Computed values

Within r2SCAN, trigonal Rb3HgPd2F9 [P-3m1] is found to have a unit-cell volume of 252.3 Å³ and a number of atoms in the cell of 15.
Within LDA, InTe [P-6m2] is found to have a unit-cell volume of 268.4 Å³ and a number of atoms in the cell of 8.
rhombohedral Si2Te [R-3m] was studied in vdW-DF-cx, where its unit-cell volume (hexagonal axes, 18 atoms) equals 439.7 Å³ and its volume per atom equals 24.43 Å³.
CdBiO3 [R3] was studied in TM, where its unit-cell volume (hexagonal axes, Z = 6) equals 434.8 Å³ and its volume per atom equals 14.49 Å³.
Ag3In3Sb2 [Pmm2] was studied in MACE-MPA-0 (machine-learned potential), where its unit-cell volume (8 atoms) equals 212.5 Å³.
Within r2SCAN, ScRhGe [P-62m] is found to have a unit-cell volume of 147.6 Å³ and a number of atoms in the cell of 9.
Within PBEsol, monoclinic HfNbTi2C4 [P2/m] is found to have a unit-cell volume (8 atoms) of 86.09 Å³.
BAl7P8 [R3m] was studied in PBE+D3, where its unit-cell volume (hexagonal axes) equals 946.4 Å³ and its number of formula units Z equals 3.
monoclinic Hf2CoGe [P21/m] was studied in r2SCAN, where its unit-cell volume equals 137.8 Å³ and its number of atoms in the cell equals 8.
Within r2SCAN+rVV10, Rb4OI2 [I4/mmm] is found to have a unit-cell volume (14 atoms) of 544.0 Å³ and a volume per atom of 38.86 Å³.
Fe3Co2Ni [Cmmm] was studied in EAM (force field) (remark: doubtful: it relaxed to a cell whose proportions differ from the given one's by over 8%), where its unit-cell volume equals 137.1 Å³ and its number of atoms in the cell equals 12.
Within r2SCAN, β1-K2ThF6 is found to have a unit-cell volume (Z = 1) of 142.4 Å³ and a volume per atom of 15.82 Å³.
monoclinic Pb2SeTe [C2/m] was studied in r2SCAN, where its unit-cell volume equals 771.6 Å³, its number of formula units Z equals 6 and its volume per atom equals 32.15 Å³.
orthorhombic GaTa [Cmmm] was studied in rSCAN, where its unit-cell volume equals 65.59 Å³, its number of atoms in the cell equals 4 and its volume per atom equals 16.40 Å³.
Within r2SCAN, TiAuAl [P63/mmc] is found to have a unit-cell volume (6 atoms) of 98.22 Å³.
Within r2SCAN, rhombohedral MgYRh4Sb2 [R-3m] is found to have a unit-cell volume (hexagonal axes, 24 atoms) of 418.7 Å³ and a volume per atom of 17.45 Å³.
Within rVV10, hexagonal MgGeS2 [P63mc] is found to have a unit-cell volume of 187.5 Å³ and a number of atoms in the cell of 8.
RbBi4S6 [Cmcm] was studied in r2SCAN+rVV10, where its unit-cell volume (44 atoms) equals 1182 Å³.
cubic Mg2Sn was studied in PBEsol, where its unit-cell volume equals 307.4 Å³ and its number of atoms in the cell equals 12.
tetragonal ZrFe4Zn4Al4 [I4/mmm] was studied in r2SCAN, where its unit-cell volume equals 367.1 Å³ and its number of formula units Z equals 2.
rhombohedral IrCoSi4 [R-3m] was studied in PBE, where its unit-cell volume (hexagonal axes, Z = 3) equals 255.8 Å³.
Within r2SCAN+rVV10, tetragonal CaIn2Bi [P4/mmm] is found to have a unit-cell volume of 109.8 Å³, a number of formula units Z of 1 and a volume per atom of 27.44 Å³.
cubic Ba2InVO6 [Fm-3m] was studied in r2SCAN, where its unit-cell volume equals 534.4 Å³ and its number of atoms in the cell equals 40.
Within optPBE-vdW, monoclinic ZrSSe [P21/m] is found to have a unit-cell volume (6 atoms) of 151.7 Å³.
Within vdW-DF3-opt1, monoclinic Ba2SrPbTe4 [P2/m] is found to have a unit-cell volume (Z = 1) of 309.0 Å³.
Within r2SCAN+rVV10, monoclinic Fr2Zn2S3 [C2/m] is found to have a unit-cell volume of 388.1 Å³ and a number of formula units Z of 2.
BaAc3SbTe3 [P4/mmm] was studied in r2SCAN+rVV10, where its unit-cell volume equals 309.4 Å³ and its number of formula units Z equals 1.
Within r2SCAN+rVV10, trigonal Mg2CdTe3 [P3m1] is found to have a unit-cell volume of 202.7 Å³, a number of formula units Z of 1 and a volume per atom of 33.79 Å³.
Within r2SCAN, rock-salt LiF is found to have a unit-cell volume (Z = 4) of 64.00 Å³ and a volume per atom of 8.000 Å³.
H-LaBO3 [P21/m] was studied in HSE06, where its unit-cell volume equals 128.6 Å³ and its number of formula units Z equals 2.
tetragonal Cu2ScIn5P4S4 [I-42m] was studied in r2SCAN, where its unit-cell volume (Z = 2) equals 752.0 Å³.
Within LDA, CrFe2Si3 [Cmmm] (remark: doubtful: it relaxed to a cell whose proportions differ from the given one's by over 8%) is found to have a unit-cell volume of 150.5 Å³ and a number of atoms in the cell of 12.